At the DFT-r2SCAN level, PbBaK2F6 [P2_1/c] shows a mean Bader charge (K) of 0.89 e, a mean Bader charge (Ba) of 1.70 e, a mean Bader charge (Pb) of 1.58 e and a mean Bader charge (F) of -0.84 e. At the DFT-r2SCAN level, amorphous Se65Te27As8 (remark: a learned potential made the glass) shows a static dielectric constant of 15.183. At the Boltzmann equation in PET-MAD, on a structure that the potential relaxed and DFT didn't level, orthorhombic magnesium germanium nitride [Pna2_1] (temperature: 300) shows a share of the lattice thermal conductivity that is tunnelling between modes at 300 K by the Boltzmann equation in a learned potential of 0.00 %, a share of the heat-carrying phonons' scattering that is by four-phonon collisions at 300 K by the Boltzmann equation in a learned potential of 2.0 %, a free path beyond which half of the heat is carried at 300 K by the Boltzmann equation in a learned potential of 244.6 nm, a lattice thermal conductivity along a at 300 K by the Boltzmann equation in a learned potential of 61.88 W/(m K), a lattice thermal conductivity along b at 300 K by the Boltzmann equation in a learned potential of 60.30 W/(m K) and a lattice thermal conductivity along c at 300 K by the Boltzmann equation in a learned potential of 67.98 W/(m K). According to DFT-r2SCAN, Mg2Al [P-62m] has a permittivity at 633 nm (ε1) of -36 and a permittivity at 633 nm (ε2) of 26. According to MACE-MPA-0 (machine-learned potential), V4WMo [F-43m] has a bulk modulus of 212 GPa. At the DFT-HSE06 level, PaCoLiO4 [Imma] shows a theoretical band gap of 4.38 eV. According to DFT-r2SCAN, GaCr4S8 [F-43m] has a reflectance (450 nm) of 32 %, a reflectance (550 nm) of 32 %, a reflectance (633 nm) of 30 % and a reflectance (650 nm) of 30 %. According to MACE-MPA-0 (machine-learned potential), Au4CaP2 [R-3m] has a lowest optical phonon at the zone centre (negative if imaginary) of 24.61 cm⁻¹. According to r2SCAN+U, Na6Co(SO4)4·4H2O [P-1] has a field gradient Vzz (Co) of 10.6 ×10²¹ V/m², a field gradient's asymmetry (Co) of 0.83, a quadrupole coupling size (Co) of 108 MHz and a highest NQR line (Co) of 21.3 MHz. At the r2SCAN+rVV10 level, NbCs3Te2S2 [Fmm2] shows an elastic constant (C11) of 19.1 GPa, an elastic constant (C12) of 15.8 GPa, an elastic constant (C13) of 9.8 GPa, an elastic constant (C22) of 24.9 GPa, an elastic constant (C23) of 4.0 GPa and an elastic constant (C33) of 26.6 GPa. According to HSE06 with spin–orbit coupling, the InAs–InAlSb (In content 18.75%) heterointerface, (110) orientation, at the in-plane lattice constant of InAs has an electron barrier from the first layer into the second of 1.230 eV, a hole barrier from the first layer into the second of -0.424 eV, a theoretical first layer's gap of 0.300 eV and a theoretical second layer's gap of 1.106 eV. According to DFT-r2SCAN, the (101) Ga2Pd5Y surface [I4/mmm] (outermost layer a half-occupied layer of Pd, subsurface Pd and Ga) has a tensile surface stress averaged over directions of 1.7 N/m. According to DFT-HSE06, NiCo7Ti4 [P2/m] (P = 5 GPa) has a theoretical band gap of 0.00 eV. At the DFT-r2SCAN level, Ag8Sc [I4/mmm] shows a states at the Fermi level of 0.40 per eV per atom. At the BEEF-vdW level, BeRb2O2 [Ibam] shows a lowest optical phonon at the zone centre (negative if imaginary) of 41.75 cm⁻¹. According to DFT-r2SCAN, ilmenite-type zinc metagermanate [R-3] has a mean linear thermal expansion (100 K) of 4.0 ppm/K, a mean linear thermal expansion (200 K) of 6.9 ppm/K, a mean linear thermal expansion (300 K) of 8.5 ppm/K, a mean linear thermal expansion (400 K) of 9.3 ppm/K, a mean linear thermal expansion (500 K) of 9.8 ppm/K and a mean linear thermal expansion (700 K) of 10.3 ppm/K.